Calculated properties

Crystal & Space group & Theory & Remark & Result \\
\hline
CaYMgGa & F-43m & r2SCAN & - & conventional cell volume (Z = 4) 406.9 Å³; volume per atom 25.43 Å³ \\
h-MgO & P63/mmc & r²SCAN+D4 & - & cell volume V 43.40 Å³; number of atoms in the cell 4; volume per atom 10.85 Å³ \\
hexagonal YZnPb & P63/mmc, No. 194 & r²SCAN+rVV10+SOC & - & volume of the conventional unit cell 282.9 Å³; number of atoms in the cell 12 \\
rhombohedral TiV2Si2C5 & R3m, No. 160 & vdW-DF2 & - & unit cell volume (hexagonal axes) 365.0 Å³; number of formula units Z 3 \\
trigonal Nb3SBr7 & P3m1, No. 156 & rVV10 & - & volume of the conventional unit cell 283.3 Å³; number of atoms in the cell 11; volume per atom 25.75 Å³ \\
hexagonal HfPtGa & P63/mmc, No. 194 & r2SCAN & - & unit cell volume (Z = 4) 202.9 Å³ \\
tetragonal CsAgBr3 & I4/mmm, No. 139 & PBEsol & - & cell volume 617.5 Å³; number of atoms in the cell 20 \\
hexagonal Nb2Ni3Ge & P63/mmc, No. 194 & r2SCAN & - & unit-cell volume (Z = 2) 159.7 Å³ \\
rhombohedral ordered In0.5Al0.5P0.5Sb0.5 & R3m, No. 160 & PET-OMat-S (machine-learned potential) & - & conventional cell volume (hexagonal axes, 12 atoms) 338.5 Å³; volume per atom 28.21 Å³ \\
monoclinic TlHCl2 & P21/m, No. 11 & vdW-DF-cx & doubtful: it relaxed to a cell whose proportions differ from the given one's by over 8% & unit-cell volume (Z = 2) 213.5 Å³ \\
9R-BaSiO3 & - & r2SCAN & - & cell volume V (hexagonal axes, Z = 9) 532.8 Å³ \\
tetragonal HfPt2 & I4/mmm, No. 139 & HSEsol & - & conventional cell volume 100.5 Å³; number of atoms in the cell 6 \\
monoclinic TaMoAs4 & Cm, No. 8 & r2SCAN & - & cell volume V 210.6 Å³; number of formula units Z 2; volume per atom 17.55 Å³ \\
Li2NiRh5B2 & P4/mbm & r2SCAN & - & cell volume (Z = 2) 239.6 Å³ \\
C5H5BrCuN3O2 & P21/c & r²SCAN+rVV10 & - & unit cell volume (68 atoms) 748.7 Å³ \\
Sb2AsTe & C2/m & PBEsol & - & unit cell volume 866.9 Å³; number of formula units Z 8 \\
dhcp K & P63/mmc, No. 194 & PET-OMAD-S (machine-learned potential) & - & cell volume 284.2 Å³; number of atoms in the cell 4 \\
tetragonal La2MgCu2 & P4/mbm, No. 127 & PBE & - & unit-cell volume 248.7 Å³; number of formula units Z 2 \\
rhombohedral ordered ZnS0.2Se0.8 & R3m, No. 160 & r2SCAN & - & unit cell volume (hexagonal axes) 662.5 Å³; number of atoms in the cell 30 \\
tetragonal Pb3SSe2 & I4/mmm, No. 139 & HSE06 & - & volume of the conventional unit cell (Z = 2) 341.7 Å³ \\
hexagonal Y5Mg & P-6m2, No. 187 & HSEsol+SOC & - & volume of the unit cell 189.2 Å³; number of formula units Z 1; volume per atom 31.54 Å³ \\
Tl2MoF6 & P-3m1 & r²SCAN+U & - & volume of the conventional unit cell 150.3 Å³; number of formula units Z 1 \\
CrB-type YGe & - & AM05 & - & cell volume 176.7 Å³; number of formula units Z 4; volume per atom 22.08 Å³ \\
orthorhombic Sr3P2N3 & Cmce, No. 64 & r2SCAN & - & volume of the unit cell 1196 Å³; number of formula units Z 8; volume per atom 18.69 Å³ \\